Calculated properties

Calculations on ordered InP$_{0.8}$As$_{0.2}$ (I$\bar{4}$, #82) with PBEsol (remark: without LO-TO splitting) yield a highest phonon wavenumber at q = 0 (without LO–TO splitting) of 336 1/cm.

With r2SCAN, we obtain for KNa2Tl3F6 (C2/m) an atomic volume of 17.8 Å³ per atom.